First-principles data

Within DFT-PBEsol, Fe5Co2 (#12) (uniaxial [010] strain of +1.5%) is found to have a maximum distance from Fe to its first-shell neighbors of 2.440 Å and a mean ε_trans of -0.511 %.